Computed values

We ran HSE06+SOC on holes in the valence band of AgGaS4Zn2 [I-42m] and found that its Seebeck coefficient S at T = 900 K and doping concentration 1e+18 cm⁻³ is 780 uV/K, its Seebeck coefficient S at T = 900 K and doping concentration 1e+19 cm⁻³ is 582 uV/K, its Seebeck coefficient S at T = 900 K and doping concentration 1e+20 cm⁻³ is 385 uV/K and its Seebeck coefficient S at T = 900 K and doping concentration 1e+21 cm⁻³ is 196 uV/K.
We ran HSE06+SOC on holes in BN [P63/mmc] and found that its Seebeck coefficient S at T = 900 K and doping concentration 1e+18 cm⁻³ is 685 uV/K, its Seebeck coefficient S at T = 900 K and doping concentration 1e+19 cm⁻³ is 487 uV/K, its Seebeck coefficient S at T = 900 K and doping concentration 1e+20 cm⁻³ is 292 uV/K and its Seebeck coefficient S at T = 900 K and doping concentration 1e+21 cm⁻³ is 122 uV/K.